Simulation summary

r²SCAN gives the (103) facet of tetragonal HfCo2Si2 (I4/mmm) (Co termination above Si) a directionally averaged tensile surface stress of 0.6 N/m. r²SCAN gives tetragonal SrRh4Si3 (P4/mmm) a plasma frequency ωp of 4.26 eV, an RMS Fermi velocity of 5.84 ×10⁵ m/s, a λ × ρ0 of 16.6 ×10⁻¹⁶ Ω m², an ωp,min of 4.24 eV, a ħω_p (max) of 4.32 eV and a resistivity–mean free path product along the best axis of 15.9 ×10⁻¹⁶ Ω m². r²SCAN gives Y3Mg3Cu2Zn (P-62m) (remark: metallic, and in good metals electrons carry most of the heat) a bulk/shear modulus ratio of 2.34, a longitudinal sound velocity of 4.62 km s⁻¹, a S-wave velocity VS of 2.41 km s⁻¹, a Debye sound velocity vD of 2.70 km s⁻¹, a Debye characteristic temperature of 287 K and a minimal lattice thermal conductivity (k_min) of 0.67 W/(m·K). GGA-PBEsol predicts that orthorhombic Ti2Cr (Cmcm) (-1.5% (001) biaxial strain) has a lowest optical-branch frequency at the BZ center (negative for an imaginary mode) of 114.9 1/cm. PBEsol+DMFT predicts that MnAu9Pt2 (P4/mmm) has a largest paramagnetic-state d-shell local moment at long times of 3.882 Bohr magnetons and a largest equal-time local magnetic moment of any d shell of 3.959 Bohr magnetons. r²SCAN gives YMgNi2Ga2 (P-3m1) a CIE L* of 79, a CIELAB a* of 4, a yellowness (b*) of 10 and a metric chroma C*ab of 11. r²SCAN predicts that orthorhombic Ca2Pt8Si (Amm2) has a plasma frequency ωp of 3.64 eV, an RMS Fermi velocity of 4.64 ×10⁵ m/s, a λ × ρ0 of 18.4 ×10⁻¹⁶ Ω m², an ωp,min of 2.96 eV, a ħω_p (max) of 4.38 eV and a resistivity–mean free path product along the best axis of 13.5 ×10⁻¹⁶ Ω m². GGA-PBEsol gives Ba4YLu3O10 (C2) (remark: doubtful) a mh* (harmonic average over directions) of 0.905 m_0. r²SCAN gives a NbCrN/Ge(110) stack a specific interface energy γi of 0.38 J/m2. DD-r2SCANH predicts that AlGaTe2 (Cm) (+3% biaxial strain in the (001) plane, other dimensions held) has a calculated band gap of 1.59 eV. r²SCAN gives monoclinic ZnTiNb2O8 (P2) a Bader partial charge averaged over Zn sites of 1.43 e, a Bader partial charge averaged over Ti sites of 2.38 e, a Bader partial charge averaged over Nb sites of 2.88 e and a Bader partial charge averaged over O sites of -1.20 e. LDA gives a (110) film of Ga2NP (about 9 Å thick (on the ordered crystal's own axes), with Sb for the outermost P) a CBM depth below vacuum of 4.03 eV.